monoclinic hafnium oxide (P2<sub>1</sub>/c), vacancy-Si pair (VHf–SiHf) by PBE0 (remark: the host may rearrange around Si_Hf–v_Hf(0); Si_Hf–v_Hf can rearrange into a lower defect; the host may rearrange around v_Hf(0)) -> binding energy E<sub>b</sub> (Si<sub>Hf</sub><sup>×</sup> + V<sub>Hf</sub><sup>×</sup> ⇌ (Si<sub>Hf</sub>–V<sub>Hf</sub>)<sup>×</sup>, energy released on pairing) 1.03 eV
BaPtSi<sub>4</sub> (C2/m) by DFT (r2SCAN) -> average Bader charge of Ba 1.23 e, average Bader charge of Pt -1.43 e, average Bader charge of Si 0.05 e
Ir<sub>3</sub>Pt (R-3m) by DFT (r2SCAN) -> number of 5d electrons per iridium atom in filled states 7.8, Ir 5d-band center vs. E<sub>F</sub> (occupied states) -3.92 eV, number of 5d electrons per platinum atom in filled states 8.9, Pt 5d-band center vs. E<sub>F</sub> (occupied states) -3.98 eV
Rb<sub>2</sub>MgCdF<sub>6</sub> (Fm-3m) by DFT (PBEsol) -> lattice constant a 8.455 Å, D<sub>calc</sub> 4.633 g/cm3, average nearest-neighbour interatomic distance 2.222 Å
Na<sub>4</sub>LiI<sub>5</sub> (R-3m) by hybrid DFT (HSE06) -> volume 32.7 Å³ per atom
MgV<sub>4</sub>O<sub>8</sub> (Pm) by r2SCAN+U -> average Bader charge of Mg 1.75 e, average Bader charge of V 2.08 e, average Bader charge of O -1.26 e
BaB<sub>2</sub>Se<sub>6</sub> (Cmce), negative charge carriers (e⁻) by r2SCAN with spin–orbit coupling -> thermopower S with 1e+18 carriers/cm³ at room temperature -619 μV/K, thermopower S with 1e+19 carriers/cm³ at room temperature -421 μV/K, thermopower S with 1e+20 carriers/cm³ at room temperature -228 μV/K, thermopower S with 1e+21 carriers/cm³ at room temperature -71 μV/K
ScPtPdIn (F-43m), (111) biaxial strain, ε<sub>∥</sub> = -3.6%, ε<sub>⊥</sub> = 0 by hybrid DFT (HSE06) (remark: without LO-TO splitting) -> highest-frequency Γ mode without LO–TO splitting 258 cm-1
Zr<sub>3</sub>TiV<sub>4</sub>Ge<sub>4</sub> (I4mm) by SOGGA -> formation enthalpy -0.73 eV per atom
NaHg<sub>6</sub>F<sub>12</sub> (R-3) by DFT (r2SCAN) -> intensity reflection coefficient at 450 nm 5 %, intensity reflection coefficient at 550 nm 2 %, intensity reflection coefficient at 633 nm 1 %, intensity reflection coefficient at 650 nm 1 %
MgCu2-type ScNi<sub>2</sub>, (331)-oriented surface, without spin polarization by DFT (r2SCAN) -> specific surface energy 2.08 J/m^2
TaSeS (R3m) by r2SCAN+rVV10 -> number of 5d electrons per tantalum atom in filled states 3.8, number of 4p electrons per selenium atom in filled states 4.3, Se 4p-band center vs. E<sub>F</sub> (occupied states) -3.03 eV, number of 3p electrons per sulfur atom in filled states 4.4, S 3p-band center vs. E<sub>F</sub> (occupied states) -3.57 eV
ilmenite-type calcium stannate (10-14)/tetragonal InGaP<sub>2</sub> (112) [zincblende (110)] heterointerface by r2SCAN+rVV10 with HSE06 band edges -> valence band lineup (CaSnO<sub>3</sub> measured from InGaP<sub>2</sub>) -2.87 eV, conduction band lineup (CaSnO<sub>3</sub> measured from InGaP<sub>2</sub>) 0.15 eV
hexagonal SrPd<sub>5</sub> (10-10) on α-B<sub>6</sub>O (10-11) by r2SCAN+rVV10 with HSE06 band edges (remark: this method failed a lab check: a barrier's change between two metals on one substrate) -> electron barrier height 1.79 eV, hole barrier height 1.01 eV
MgCuZnCdSe<sub>4</sub> (I-4) by GAM -> volume 26.6 Å³ per atom
crystalline IrPt on amorphous hafnium silicate by r2SCAN with HSE06 band edges (remark: a learned potential made the glass; doubtful) -> hole barrier height 3.22 eV